Simulation summary

TM run on TaVC2 (tantalum vanadium carbide) (space group Pmmn) finished: formation energy = -0.59 eV per atom
r2SCAN with HSE06 band edges run on Sr2PO3N (space group Pnma), Sr self-interstitial (Sr_{i}), in the growth that favours it most (remark: further charges may be stable) finished: formation energy with Fermi level in mid gap = 5.57 eV
r2SCAN+rVV10 run on Ba2MgSb2 (barium magnesium antimonide) (space group Ibam) finished: gap slope with pressure = -49.3 meV/GPa, calculated gap slope with log volume = 1.71 eV, calculated least direct gap slope with log volume = 1.71 eV, hydrostatic bulk modulus = 34.7 GPa
SevenNet-l3i5 (machine-learned potential) run on Na2PbCdCl6 (sodium lead cadmium chloride) (space group R3) finished: lowest optical phonon at the zone centre (negative if imaginary) = 55.24 cm⁻¹
r2SCAN run on Pt2AuGa4 (space group C2/m) finished: elastic constant (C11) = 135 GPa, elastic constant (C12) = 121 GPa, elastic constant (C13) = 91.2 GPa, elastic constant (C22) = 131 GPa, elastic constant (C23) = 90.3 GPa, elastic constant (C33) = 273 GPa
r2SCAN run on intermetallic Cs2Pd2Au (space group R-3m) finished: formation energy = -0.18 eV per atom
r2SCAN run on Ag2SnGeS4 (space group Pmn21) finished: nearest neighbours (Ge–S) = 2.21 Å, nearest neighbours (Ag–S) = 2.56 Å, nearest neighbours (Sn–S) = 2.62 Å
r2SCAN with HSE06 band edges run on ErSb contact on AlP(110) (remark: this method failed a lab check: a barrier's change between two contacts on one III–V crystal; this method failed a lab check: a barrier's change between two nitrides or other such compounds on Si or Ge; 4f levels left out) finished: electron barrier = 0.88 eV, hole barrier = 1.38 eV
r2SCAN run on intermetallic Ti4Nb4Mo3 (space group C2/m) finished: interband ε2 (3 eV) = 20, interband ε2 (5 eV) = 14
r2SCAN run on BaZnOSe (space group P3m1) finished: energy above hull = 63 meV/atom, cohesive energy = 4.17 eV/atom, density = 5.39 g/cm³
r2SCAN run on GdMgCu (space group P-62m) finished: resistivity times mean free path along worst axis = 27.9 ×10⁻¹⁶ Ω m², spin polarisation of current = -10 %
r2SCAN run on Rb2ZnSi3O8 (space group P1) finished: electrons per atom (filled shells, O 2p) = 5.2, band centre from the valence band top (filled shells, O 2p) = -2.85 eV
r2SCAN run on intermetallic V4Cr3Co (space group Pmmm) finished: states at the Fermi level per eV per atom of its element (V 3d) = 0.51, states at the Fermi level per eV per atom of its element (Cr 3d) = 0.30, states at the Fermi level per eV per atom of its element (Co 3d) = 0.31
AM05 run on intermetallic PdAuCuSn2(11-20) slab (space group P3m1), 6.6 Å film finished: work function = 4.28 eV
r2SCAN run on intermetallic Mg2Ag6Zn (space group P42/mnm) finished: quadrupole coupling size (Zn) = 4.60 MHz, highest NQR line (Zn) = 1.38 MHz
r2SCAN+U+rVV10 run on CsRbFe2Br8 (cesium rubidium iron bromide) (space group P-1) finished: distance to the next valence band of its spin = 0.00 eV
r2SCAN run on AlF3 (aluminum fluoride) (space group Pm-3m) finished: electron Frohlich coupling = 3.21, electron polaron binding = 269 meV, electron polaron mass = 1.1 m_e, hole Frohlich coupling = 7.89, mean longitudinal polar phonon = 80 meV
r2SCAN run on Ca2InIrO6 (space group P21/c) finished: largest spin moment within a sphere = 0.82 μB, best other order less best altermagnet = -3.0 meV per magnetic atom
PBEsol run on cubic double perovskite Ba2MgWO6 (remark: of the electrons alone, at long wavelengths) finished: refractive index = 2.15, birefringence = 0.000
r2SCAN + spin-orbit coupling run on V2Ni3Rh4 (space group C2/m) finished: orbital moments (spins along b, V) = -0.007 μB
CCSD(T) embedded in RPA+ run on β-Ga2O3, Ga diffusion via vacancies, 3- charge state (remark: not checked against measurements) finished: migration barrier (one hop, over the second shortest distance, 3.11 Å) = 2.47 eV
HSE06 run on Nd2ZnO4 (neodymium zinc oxide) (space group P42/ncm) (remark: 4f levels left out) finished: calculated least direct gap = 2.97 eV, calculated band gap with spin-orbit coupling = 2.96 eV
r2SCAN run on intermetallic HfCoRhSn (space group F-43m) finished: mean Bader charge (Hf) = 1.59 e, mean Bader charge (Co) = -0.34 e, mean Bader charge (Rh) = -1.33 e, mean Bader charge (Sn) = 0.08 e
r2SCAN run on Ti2PdSb (titanium palladium antimonide) (space group P4/mmm) finished: mean Bader charge (Ti) = 1.07 e, mean Bader charge (Pd) = -1.29 e, mean Bader charge (Sb) = -0.85 e